Task: estimate the r2SCAN result for pyrochlore Sm2Zr2O7.
Answer: unit cell volume 1198 Å³ and number of atoms in the cell 88

Q: What does HSE06 give for Cs2PbI2Cl2 [No. 139]?
A: The unit cell volume (Z = 2) is 631.7 Å³.

Task: estimate the r2SCAN result for CuMoO4-III [P-1] (remark: not the ground state).
Answer: unit cell volume (12 atoms) 133.4 Å³

Task: estimate the PBE result for Pb3ZrTi2O9 [P4mm].
Answer: unit cell volume 216.2 Å³, number of atoms in the cell 15 and volume per atom 14.41 Å³

Task: estimate the PBEsol result for Ga3PSb2 [Imm2].
Answer: unit cell volume (Z = 2) 304.9 Å³ and volume per atom 25.41 Å³

Q: What does r2SCAN give for Zr6NiSi2 [P-62m]?
A: The unit cell volume is 173.9 Å³, the number of atoms in the cell is 9 and the volume per atom is 19.32 Å³.

Task: estimate the r2SCAN result for TiPd5Pt6 [No. 71].
Answer: unit cell volume 360.7 Å³ and number of atoms in the cell 24

Task: estimate the r2SCAN result for Ag4Mo5O17 [No. 2].
Answer: unit cell volume (52 atoms) 720.2 Å³

Task: estimate the PBE result for Au2Ag7In2Sn [Amm2].
Answer: unit cell volume 477.7 Å³, number of atoms in the cell 24 and volume per atom 19.90 Å³

Task: estimate the r2SCAN result for MgPtPb [No. 216].
Answer: unit cell volume 267.0 Å³ and number of formula units Z 4

Q: What does HSE06 give for CdAs2 [No. 98]?
A: The unit cell volume (Z = 4) is 305.9 Å³.

Task: estimate the PBEsol result for LaTcSi [P4/nmm].
Answer: unit cell volume (Z = 2) 127.4 Å³

Task: estimate the PBEsol result for Co2IrPdSi2 [No. 115].
Answer: unit cell volume (6 atoms) 80.26 Å³

Task: estimate the LDA result for NiC2N2SeS [No. 8].
Answer: unit cell volume (14 atoms) 214.7 Å³ and volume per atom 15.34 Å³

Task: estimate the r2SCAN-L result for Pt5AlGe [No. 123].
Answer: unit cell volume 111.2 Å³ and number of atoms in the cell 7

Q: What does MACE-MPA-0 (machine-learned potential) give for Sr4TeSe3 [No. 47]?
A: The unit cell volume is 263.2 Å³ and the number of atoms in the cell is 8.

Task: estimate the PBEsol result for Dy2CF2 [No. 164].
Answer: unit cell volume (Z = 1) 72.77 Å³ and volume per atom 14.55 Å³

Q: What does PET-OMAD-S (machine-learned potential) give for MgCuAl [No. 74]?
A: The unit cell volume (Z = 4) is 185.6 Å³.

Q: What does r2SCAN+rVV10 give for KTaO2 [R-3m]?
A: The unit cell volume (hexagonal axes, 24 atoms) is 299.0 Å³.

Q: What does r2SCAN give for NaLuS2 [No. 166]?
A: The unit cell volume (hexagonal axes, Z = 3) is 259.2 Å³ and the volume per atom is 21.60 Å³.

Q: What does PET-OMAD-S (machine-learned potential) give for delafossite CuAlO2 [No. 166]?
A: The unit cell volume (hexagonal axes) is 119.0 Å³ and the number of formula units Z is 3.

Task: estimate the r2SCAN result for NdHfAl2 [No. 160].
Answer: unit cell volume (hexagonal axes, Z = 15) 1286 Å³

Q: What does PBE+D3 give for InAlAsSb [No. 156]?
A: The unit cell volume (4 atoms) is 116.1 Å³ and the volume per atom is 29.03 Å³.

Q: What does HSE06 give for BaAg2SeTe [No. 156]?
A: The unit cell volume is 145.9 Å³ and the number of formula units Z is 1.